{"formula": "bixbyite yttrium oxide", "sg": "Ia-3, no. 206", "case": "Zr hopping between interstitial positions, 2+ charge state", "xc": "HSE06", "remark": "If the spin changes on the way, to 2 unpaired electrons, the barrier in r2SCAN could be as low as 2.01 eV; If the spin changes on the way, to 2 unpaired electrons, the barrier in HSE06 could be as low as 1.94 eV", "migration barrier for 3D percolation [eV]": 2.05}
{"formula": "zinc-blende indium phosphide", "case": "diffusion of P-site As via P vacancies, 1+ charge state", "xc": "RPA+ on HSE06's orbitals", "remark": "The program warned of gap_may_close; this method missed its lab check", "migration energy Em for 3D transport [eV]": 2.42}
{"formula": "zinc-blende aluminum arsenide", "case": "diffusion of As-site S via As vacancies, 2+ charge state", "xc": "HSE06", "remark": "The guest and the vacancy have formal charges of one sign, so they may repel, and be kept together only by the definition; this method missed its lab check", "migration energy Em for 3D transport [eV]": 2.32}
{"formula": "TiO2", "case": "N migration by the interstitial mechanism, rutile, charge +3", "xc": "RPA+ on HSE06's orbitals", "remark": "this method missed its lab check", "migration energy Em for 3D transport [eV]": 1.00}